[r2SCAN with HSE06 band edges] rhombohedral Cd3Ag2P10 [R3m, rhombohedral], sulfur at the phosphorus position, site 9b, x/a = 0.18, y/b = 0.82, z/c = 0.24: ZPL position for hole capture by a center of charge 0 = 1.21 eV, average phonon energy for hole capture in charge state 0 = 22 meV
[r2SCAN with HSE06 band edges] beta-aluminum titanate [Cmcm, orthorhombic], cobalt at the titanium position: zero-phonon line for electron capture in charge state 0 = 2.70 eV, relaxation energy E_rel (electron capture, initial charge 0) = 1.10 eV, mean phonon energy of the q → q − 1 electron-capture transition with q = 0 = 78 meV, Huang–Rhys factor (lower bound) for electron capture in the 0 charge state = 14.0, classical nonradiative multiphonon (NMP) barrier for electron capture in charge state 0 = 0.59 eV, emission peak energy for radiative electron capture in charge state 0 = 1.60 eV
[DD-RSH-CAM] rhombohedral barium titanate, copper at the barium position: ZPL position for hole capture by a center of charge -1 = 3.87 eV, Franck–Condon shift for hole capture at charge -1 = 1.89 eV, average phonon energy for hole capture in charge state -1 = 43 meV, classical hole capture barrier from the configuration coordinate diagram (initial charge -1) = 0.52 eV, luminescence peak if a centre of charge -1 captures a hole radiatively = 1.98 eV, emission bandwidth at 300 K for hole capture by a center of charge -1 = 0.81 eV
[hybrid DFT (HSE06)] monoclinic ordered Sc0.125Al0.875N [Cm, monoclinic], aluminum-on-nitrogen antisite defect, site 4b, x/a = 0.03, y/b = 0.26, z/c = 0.18 (remark: further charges may be stable): zero-phonon line for electron capture in charge state +3 = 2.75 eV, relaxation energy E_rel (electron capture, initial charge +3) = 0.61 eV, mean phonon energy of the q → q − 1 electron-capture transition with q = +3 = 65 meV, Huang–Rhys factor (lower bound) for electron capture in the +3 charge state = 9.4, classical nonradiative multiphonon (NMP) barrier for electron capture in charge state +3 = 1.86 eV, emission peak energy for radiative electron capture in charge state +3 = 2.14 eV
[r2SCAN with HSE06 band edges] triclinic GaPSeS3 [P1, triclinic], vacant gallium site (remark: further charges may be stable): ZPL position for hole capture by a center of charge -2 = 2.02 eV, Franck–Condon shift for hole capture at charge -2 = 1.01 eV, average phonon energy for hole capture in charge state -2 = 11 meV, lower bound to the Huang-Rhys S factor for hole capture at a centre in charge state -2 = 90.6, classical hole capture barrier from the configuration coordinate diagram (initial charge -2) = 0.25 eV, luminescence peak if a centre of charge -2 captures a hole radiatively = 1.01 eV
[r2SCAN with HSE06 band edges] brannerite-type ZnV2O6 [C2/m], O vacancy, site 4i at 0.31 0 0.43 (remark: further charges may be stable): ZPL position for hole capture by a center of charge +1 = 2.25 eV, Franck–Condon shift for hole capture at charge +1 = 0.50 eV, average phonon energy for hole capture in charge state +1 = 91 meV, lower bound to the Huang-Rhys S factor for hole capture at a centre in charge state +1 = 5.6, classical hole capture barrier from the configuration coordinate diagram (initial charge +1) = 1.52 eV, luminescence peak if a centre of charge +1 captures a hole radiatively = 1.75 eV
[r2SCAN with HSE06 band edges] orthorhombic GaLaSr2O5 [Fmmm, orthorhombic], gallium-on-lanthanum antisite defect: ZPL position for hole capture by a center of charge -2 = 2.65 eV, Franck–Condon shift for hole capture at charge -2 = 1.30 eV, average phonon energy for hole capture in charge state -2 = 45 meV, lower bound to the Huang-Rhys S factor for hole capture at a centre in charge state -2 = 28.9, classical hole capture barrier from the configuration coordinate diagram (initial charge -2) = 0.35 eV, luminescence peak if a centre of charge -2 captures a hole radiatively = 1.35 eV
[hybrid DFT (HSE06)] yttrium aluminum garnet (YAG), molybdenum at the aluminum position, 16a site at (0, 0, 0): ZPL position for hole capture by a center of charge 0 = 3.50 eV, average phonon energy for hole capture in charge state 0 = 80 meV, luminescence peak if a centre of charge 0 captures a hole radiatively = 2.41 eV
[r2SCAN with HSE06 band edges] In2SnO5 [Cmcm], Fe on Sn's site (remark: further charges may be stable): zero-phonon line for electron capture in charge state +1 = 1.76 eV, relaxation energy E_rel (electron capture, initial charge +1) = 0.97 eV, mean phonon energy of the q → q − 1 electron-capture transition with q = +1 = 63 meV, Huang–Rhys factor (lower bound) for electron capture in the +1 charge state = 15.3, emission peak energy for radiative electron capture in charge state +1 = 0.79 eV
[hybrid DFT (HSE06)] molybdenite (molybdenum disulfide) [P6_3/mmc, hexagonal], iodine at the sulfur position: ZPL position for hole capture by a center of charge 0 = 0.99 eV, Franck–Condon shift for hole capture at charge 0 = 0.10 eV, average phonon energy for hole capture in charge state 0 = 32 meV, lower bound to the Huang-Rhys S factor for hole capture at a centre in charge state 0 = 3.3, classical hole capture barrier from the configuration coordinate diagram (initial charge 0) = 1.89 eV, luminescence peak if a centre of charge 0 captures a hole radiatively = 0.89 eV
[r2SCAN with HSE06 band edges] orthorhombic ordered Sr0.5Ca0.5CO3 [Pmc2_1, orthorhombic], fluorine at the oxygen position, site 2b, x/a = 0.5, y/b = 0.15, z/c = 0.88: ZPL position for hole capture by a center of charge 0 = 3.60 eV, Franck–Condon shift for hole capture at charge 0 = 2.99 eV, average phonon energy for hole capture in charge state 0 = 64 meV, lower bound to the Huang-Rhys S factor for hole capture at a centre in charge state 0 = 47.0, classical hole capture barrier from the configuration coordinate diagram (initial charge 0) = 0.03 eV
[r2SCAN+rVV10 with HSE06 band edges] rhombohedral Bi2Se3 [R-3m], Se on Bi's site (remark: further charges may be stable): ZPL position for hole capture by a center of charge 0 = 0.43 eV, Franck–Condon shift for hole capture at charge 0 = 0.41 eV, average phonon energy for hole capture in charge state 0 = 8 meV, lower bound to the Huang-Rhys S factor for hole capture at a centre in charge state 0 = 52.1, classical hole capture barrier from the configuration coordinate diagram (initial charge 0) = 0.00 eV